PBEsol run on AuNTaZr₂ (space group P4/mmm) finished: lowest optical phonon at the zone centre (negative if imaginary) = 82.22 cm⁻¹
rVV10 run on silicon ditelluride (SiTe₂) (space group P2₁/c) finished: lowest optical phonon at the zone centre (negative if imaginary) = 38.91 cm⁻¹
PET-MAD-S 1.6 (machine-learned potential) run on CuHgNaSe₄Sn (space group I4̄) finished: lowest optical phonon at the zone centre (negative if imaginary) = 36.89 cm⁻¹
r2SCAN run on Mo2Ag2Cu (space group I4mm), +1.6% uniaxial strain along [001] finished: lowest optical phonon at the zone centre (negative if imaginary) = 73.62 cm⁻¹
r2SCAN run on B₂GaP₃ (space group P3m1), at 4 GPa finished: lowest optical phonon at the zone centre (negative if imaginary) = 112.4 cm⁻¹
PET-OMAD-S (machine-learned potential) run on CaS₂Sc (space group P6₃/mmc) finished: lowest optical phonon at the zone centre (negative if imaginary) = 93.47 cm⁻¹
MACE-MPA-0 (machine-learned potential) run on AuLuNi₄ (space group F4̄3m) finished: lowest optical phonon at the zone centre (negative if imaginary) = 92.98 cm⁻¹
r2SCAN run on trimanganese silicide (Mn₃Si) (space group Pm3̄n) (remark: doubtful: the run may have ended in a false, metastable or unconverged electronic or spin state) finished: lowest optical phonon at the zone centre (negative if imaginary) = 46.84 cm⁻¹
SevenNet-0 (machine-learned potential) run on Ti2RhAl8 (space group P4/mmm) finished: lowest optical phonon at the zone centre (negative if imaginary) = 75.51 cm⁻¹
PBEsol run on Sr2GeO4 (space group I4/mmm) finished: lowest optical phonon at the zone centre (negative if imaginary) = 127.1 cm⁻¹, mean electronic relative permittivity = 4.091, long-wavelength refractive index (mean over directions) = 2.023, birefringence (extraordinary less ordinary index) = -0.004
PBEsol run on CaMnAsH (space group P4/nmm) finished: lowest optical phonon at the zone centre (negative if imaginary) = 124.5 cm⁻¹
HSE06 run on barium digermanide (BaGe₂) (space group P3̄m1), on the lattice of BaSi2 finished: lowest optical phonon at the zone centre (negative if imaginary) = 111.8 cm⁻¹
PET-OMAD-S (machine-learned potential) run on zirconium nitride (ZrN) (space group P6̄2m), +1.2% biaxial strain in the (0001) plane finished: lowest optical phonon at the zone centre (negative if imaginary) = 157.1 cm⁻¹
PBEsol run on N₃YZr₂ (space group P3̄m1) finished: lowest optical phonon at the zone centre (negative if imaginary) = 144.0 cm⁻¹
HISS run on Ag₃IrSr₄ (space group R3̄m) finished: lowest optical phonon at the zone centre (negative if imaginary) = 42.95 cm⁻¹
MACE-MPA-0+D3(BJ) (machine-learned potential) run on BrILa₂S₂ (space group Pmm2) (remark: doubtful: it relaxed to a cell whose proportions differ from the given one's by over 8%) finished: lowest optical phonon at the zone centre (negative if imaginary) = 14.17 cm⁻¹